First-principles data

With vdW-DF2, we obtain for As1 Ga1 O4 (C2221) a cell volume V (Z = 4) of 377.3 Å³.

With PET-OMat-S (machine-learned potential), we obtain for Co1 Ni2 Pt1 (R3m) a unit cell volume (hexagonal axes) of 148.0 Å³, a number of atoms in the cell of 12 and a volume per atom of 12.33 Å³.

Calculations on As2 Na1 Ru2 (I4/mmm) with r2SCAN+rVV10 yield a cell volume V of 176.3 Å³ and a number of formula units Z of 2.

With DFT (r2SCAN), we obtain for Al1 Be1 In1 N4 Si1 (Pc) a cell volume V of 166.2 Å³, a number of atoms in the cell of 16 and a volume per atom of 10.39 Å³.

Calculations on Al2Sn2Se3S (Fmm2) with DFT (r2SCAN) yield a unit cell volume of 824.6 Å³, a number of atoms in the cell of 32 and a volume per atom of 25.77 Å³.

With vdW-DF-cx, we obtain for Ge2 Se3 (R-3m) a volume of the conventional unit cell (hexagonal axes) of 326.1 Å³ and a number of atoms in the cell of 15.

With HISS, we obtain for Ag2 Cd1 Se1 Si1 Te3 (Cm) a unit cell volume (16 atoms) of 477.3 Å³.

Calculations on C4 Hf3 Zr1 (Pm-3m) with r2SCAN+rVV10 yield a cell volume V of 100.5 Å³ and a number of atoms in the cell of 8.

Calculations on Cd1 O2 Tl2 (R-3m) with r2SCAN+rVV10 yield a unit cell volume (hexagonal axes, 15 atoms) of 278.0 Å³.

With PET-MAD-S 1.6 (machine-learned potential), we obtain for Cr3 P2 Ru3 (Pm) a conventional cell volume of 101.0 Å³ and a number of formula units Z of 1.

Calculations on CdHgS2 (R3m) with Stillinger-Weber (force field) yield a unit cell volume (hexagonal axes, 12 atoms) of 299.8 Å³.

Calculations on Cs1 F6 Ge1 Li1 (P312) with SevenNet-l3i5 (machine-learned potential) yield a volume of the unit cell (Z = 1) of 157.7 Å³ and a volume per atom of 17.53 Å³.

With MACE-MPA-0+D3(BJ) (machine-learned potential), we obtain for Bi1 K2 O4 Sb1 (C2) a unit cell volume of 297.4 Å³ and a number of atoms in the cell of 16.

Calculations on Sr5C2Te (Cm) with DFT (r2SCAN) yield a volume of the conventional unit cell (Z = 6) of 1834 Å³ and a volume per atom of 38.21 Å³.

With r2SCAN+rVV10, we obtain for Cd11 Mg1 Se16 Zn4 (I-42m) a unit cell volume of 1704 Å³ and a number of formula units Z of 2.

Calculations on Ba2Mn2Sb2O (P63/mmc) with r2SCAN+rVV10 yield a volume of the unit cell (Z = 2) of 379.5 Å³.

Calculations on Al2 Be1 O4 (Pnma) with LAK yield a conventional cell volume of 229.6 Å³ and a number of atoms in the cell of 28.

With DFT-PBEsol, we obtain for Ni1 Rh1 V1 Zn1 (P4mm) a conventional cell volume of 49.71 Å³, a number of formula units Z of 1 and a volume per atom of 12.43 Å³.

Calculations on Mn2 Ni1 Sn6 (I4/m) with DFT (r2SCAN) yield a unit cell volume (Z = 4) of 726.8 Å³.

With DFT (r2SCAN), we obtain for CaAlSi (P63/mmc) a conventional cell volume of 134.2 Å³ and a number of atoms in the cell of 6.

With hybrid DFT (HSE06), we obtain for Al5 Cu6 Ta1 (Cmmm) a cell volume V (24 atoms) of 329.0 Å³ and a volume per atom of 13.71 Å³.

With DFT (r2SCAN), we obtain for HfCd (P4mm) a volume of the unit cell of 255.8 Å³ and a number of atoms in the cell of 12.

Calculations on alpha-BiTaO4 with revPBE yield a unit cell volume of 353.3 Å³ and a number of formula units Z of 4.

Calculations on fcc Cu with DFT-PBEsol yield a unit-cell volume (4 atoms) of 45.44 Å³ and a volume per atom of 11.36 Å³.